Computed values

According to GGA-PBEsol, Cu2SiS3 (space group Cmc2_1) ((010) biaxial strain, ε = +1.5%) has a lowest optical phonon at the zone centre (negative if imaginary) of 69.82 cm⁻¹, a mean electronic relative permittivity of 9.265 and a long-wavelength refractive index (mean over directions) of 3.044.
At the GGA-PBEsol level, Zr2HgN (space group Cmcm) shows a lowest optical phonon at the zone centre (negative if imaginary) of 51.40 cm⁻¹.
At the PET-MAD-S 1.6+D3(BJ) (machine-learned potential) level, In2Ga2S3Se (space group Cm) shows a lowest optical phonon at the zone centre (negative if imaginary) of 50.30 cm⁻¹.
At the PET-OMat-S (machine-learned potential) level, AgNiIn3 (space group P3m1) shows a lowest optical phonon at the zone centre (negative if imaginary) of 67.93 cm⁻¹.